Calculated properties

Crystal  Symmetry  Theory  Result
Y3ZnGa3Ge2  P-62m, #189  r2SCAN  energy above hull (E_hull) 86 meV/atom; energy of cohesion 4.02 eV/atom; DOS at EF 0.31 per eV per atom; unenhanced Sommerfeld coefficient γ 6.57 mJ/(mol K²); volumetric mass density 6.34 g/cm^3
Ca4Pt3Ag  Pmm2  r2SCAN  energy above hull (E_hull) 22 meV/atom; energy of cohesion 4.34 eV/atom; DOS at EF 0.26 per eV per atom; unenhanced Sommerfeld coefficient γ 4.88 mJ/(mol K²); volumetric mass density 7.52 g/cm^3; heat of formation with spin-orbit effects included -0.766 eV/atom
MnCoIrGe  F-43m  r2SCAN  energy above hull (E_hull) 0.0 meV/atom; energy of cohesion 5.09 eV/atom; DOS at EF 0.25 per eV per atom; unenhanced Sommerfeld coefficient γ 2.36 mJ/(mol K²); volumetric mass density 12.1 g/cm^3; heat of formation with spin-orbit effects included -0.339 eV/atom
HfRuGa  P-62m, #189  r2SCAN  energy above hull (E_hull) 0.0 meV/atom; energy of cohesion 5.86 eV/atom; DOS at EF 0.27 per eV per atom; unenhanced Sommerfeld coefficient γ 1.92 mJ/(mol K²); volumetric mass density 12.02 g/cm^3; heat of formation with spin-orbit effects included -0.700 eV/atom
La2MgPd4P3  P-4m2, #115  r2SCAN  energy above hull (E_hull) 114 meV/atom; energy of cohesion 4.65 eV/atom; DOS at EF 0.46 per eV per atom; unenhanced Sommerfeld coefficient γ 10.9 mJ/(mol K²); volumetric mass density 7.37 g/cm^3
Co4Ni5  I4/m  r2SCAN  energy above hull (E_hull) 76 meV/atom; energy of cohesion 4.63 eV/atom; DOS at EF 0.94 per eV per atom; unenhanced Sommerfeld coefficient γ 19.98 mJ/(mol K²); volumetric mass density 9.12 g/cm^3
LaPd2O4  I41/a  r2SCAN  energy above hull (E_hull) 0.0 meV/atom; energy of cohesion 5.12 eV/atom; DOS at EF 0.54 per eV per atom; unenhanced Sommerfeld coefficient γ 8.96 mJ/(mol K²); volumetric mass density 7.61 g/cm^3
Ta3Fe5B2  P4/mbm, #127  r2SCAN  energy above hull (E_hull) 120 meV/atom; energy of cohesion 6.22 eV/atom; DOS at EF 0.29 per eV per atom; unenhanced Sommerfeld coefficient γ 6.9 mJ/(mol K²); volumetric mass density 12.36 g/cm^3; heat of formation with spin-orbit effects included -0.269 eV/atom
Ta3Rh2Pt3  Immm  r2SCAN  energy above hull (E_hull) 53 meV/atom; energy of cohesion 7.14 eV/atom; DOS at EF 0.60 per eV per atom; unenhanced Sommerfeld coefficient γ 11.36 mJ/(mol K²); volumetric mass density 17.75 g/cm^3; heat of formation with spin-orbit effects included -0.661 eV/atom
La2AgSi3  Imm2, #44  r2SCAN  energy above hull (E_hull) 23 meV/atom; energy of cohesion 4.84 eV/atom; DOS at EF 0.49 per eV per atom; unenhanced Sommerfeld coefficient γ 7.02 mJ/(mol K²); volumetric mass density 5.77 g/cm^3
FePd2Ag  R-3m  r2SCAN  energy above hull (E_hull) 50 meV/atom; energy of cohesion 4.01 eV/atom; DOS at EF 0.55 per eV per atom; unenhanced Sommerfeld coefficient γ 5.16 mJ/(mol K²); volumetric mass density 10.48 g/cm^3
CuAl2CrTi2S8  Cm, #8  r2SCAN  energy above hull (E_hull) 28 meV/atom; energy of cohesion 4.66 eV/atom; DOS at EF 0.06 per eV per atom; unenhanced Sommerfeld coefficient γ 2.0 mJ/(mol K²); volumetric mass density 3.45 g/cm^3
CeTeS  Pnma  r²SCAN+rVV10  energy above hull (E_hull) 85 meV/atom; energy of cohesion 5.09 eV/atom; DOS at EF 0.39 per eV per atom; unenhanced Sommerfeld coefficient γ 2.79 mJ/(mol K²); volumetric mass density 6.64 g/cm^3; heat of formation with spin-orbit effects included -1.788 eV/atom
ScTi2Al4  I4/mmm, #139  r2SCAN  energy above hull (E_hull) 30 meV/atom; energy of cohesion 4.42 eV/atom; DOS at EF 0.59 per eV per atom; unenhanced Sommerfeld coefficient γ 9.73 mJ/(mol K²); volumetric mass density 3.37 g/cm^3
Yb2Pt2Pb  P4/mbm  r2SCAN  energy above hull (E_hull) 13 meV/atom; energy of cohesion 4.63 eV/atom; DOS at EF 1.08 per eV per atom; unenhanced Sommerfeld coefficient γ 12.70 mJ/(mol K²); volumetric mass density 14.14 g/cm^3; heat of formation with spin-orbit effects included -0.980 eV/atom
MgNi4Bi  F-43m  r2SCAN  energy above hull (E_hull) 144 meV/atom; energy of cohesion 3.73 eV/atom; DOS at EF 0.86 per eV per atom; unenhanced Sommerfeld coefficient γ 12.24 mJ/(mol K²); volumetric mass density 9.39 g/cm^3; heat of formation with spin-orbit effects included 0.074 eV/atom